DFT results

At the r2SCAN+rVV10 with HSE06 band edges level, a Si$_{V}$ center in Tl$_3$VSe$_4$ in I$\bar{4}$3m (growth conditions giving the lowest defect formation energy) (remark: further charges may be stable) shows a defect formation energy E^f for a mid-gap Fermi level of 0.12 eV. At the PBEsol level, Sc5TiZn6 in Immm shows a magnetic moment of 0.07 μ_B/atom.